First-principles data

r²SCAN+rVV10 run on C16H15N2O3P in P-1 finished: mean net atomic charge of C from Bader analysis = 0.07 e, mean net atomic charge of H from Bader analysis = 0.16 e, mean net atomic charge of P from Bader analysis = 3.68 e, mean net atomic charge of O from Bader analysis = -1.52 e, mean net atomic charge of N from Bader analysis = -1.34 e
r²SCAN run on B3N2P in I-4m2, biaxially strained by +1.5% in the (110) plane finished: a = 2.797 Å, unit-cell parameter c = 12.04 Å, ρ = 3.224 g/cm^3, average nearest-neighbor distance = 1.689 Å, shortest N–neighbor distance in the first coordination shell = 1.649 Å, distance from nitrogen to the furthest atom in its first coordination sphere = 1.655 Å
HSE06 + SOC run on Ru2SbAs3 in Pm, holes finished: maximum PF/τ at 300 K = 18 ×10¹⁰ W/(m K² s), maximum PF/τ at 600 K = 55 ×10¹⁰ W/(m K² s), maximum PF/τ at 900 K = 94 ×10¹⁰ W/(m K² s)
r²SCAN run on Yb2CuGe6 in C2/m finished: shear modulus G = 54.4 GPa, Young's modulus = 132 GPa, transverse contraction ratio = 0.21, ρ = 8.07 g/cm^3, hydrostatic bulk modulus = 75.6 GPa, Ranganathan–Ostoja-Starzewski anisotropy index = 0.16